Simulation summary

formula, symmetry, system, functional, remark, result, lab value
rhombohedral NaLaNiMoO6, R3, -, r2SCAN+U, -, maximum atomic magnetic moment μ_max 1.69 μB; saturation magnetization 0.00 T; ferromagnetic stabilization energy relative to the lowest competing magnetic order -15 meV per magnetic atom, -
FePS, P21/c, -, r2SCAN meta-GGA, -, theoretical density 4.99 g/cm3; ΔE vs. competing phases -22 meV/atom; cohesion energy 4.17 eV atom⁻¹, "density 4.84 g/cm³ (arsenopyrite type, 298 K, X-ray density)"
gallium phosphide, -, under 1.5 GPa, DFT (PBEsol), -, elastic stiffness coefficient c44 68.68 GPa; isotropic Poisson ratio (VRH) 0.255; longitudinal wave velocity of the polycrystalline aggregate 6.209 km/s; transverse acoustic velocity v_T in polycrystalline form 3.562 km/s; Debye temperature (elastic) 435.8 K, "GaP (F-43m) at ambient pressure: Poisson's ratio 0.31 (single crystal), longitudinal speed of sound 6.32 km/s (298 K), transverse speed of sound 3.75 km/s; GaP (zincblende, F-43m): C44 70.47 GPa (single crystal, 300 K, n-type, 1-8e16 cm-3); GaP (zincblende, F-43m) at ambient pressure: Debye temperature 450 K"
orthorhombic silicon diselenide, -, +3% isotropic strain within the (100) plane, PET-OMat-S+D3(BJ) (machine-learned potential), -, min. optical phonon freq. at Γ (imag. as negative) 52.96 cm⁻¹, -
hexagonal Li2NiN, P6/mmm, -, r2SCAN meta-GGA, -, theoretical density 3.36 g/cm3; ΔE vs. competing phases 13 meV/atom; cohesion energy 3.53 eV atom⁻¹, -
BaLaGaO4, I4mm, -, MACE-MPA-0+D3(BJ) (machine-learned potential), -, min. optical phonon freq. at Γ (imag. as negative) 68.61 cm⁻¹, -
trigonal Sc3SbO6, P-3, -, "r2SCAN, of the electrons alone, at long wavelengths", -, birefringence Δn 0.118; optical index n 2.039, -
cubic strontium fluoride, Fm-3m, under 6 GPa, PET-OMAD-S (machine-learned potential), without LO-TO splitting, top zone-centre optical mode 316 cm⁻¹, "SrF2 (fluorite, Fm-3m) at ambient pressure: highest zone-centre phonon 383 cm⁻¹ (300 K)"